DFT results

Task: estimate the r2SCAN with spin–orbit coupling result for FeRh4Pt5 (space group Pmmm).
Answer: magnetic hardness parameter √(K/(μ₀M_s²)) 2.32, upper limit of the energy product 67 kJ/m³ and spin magnetisation 0.58 T

Task: estimate the r2SCAN with spin–orbit coupling result for Cr3Te2S2 (space group C2/m).
Answer: magnetic hardness parameter √(K/(μ₀M_s²)) 0.50, upper limit of the energy product 119 kJ/m³ and spin magnetisation 0.77 T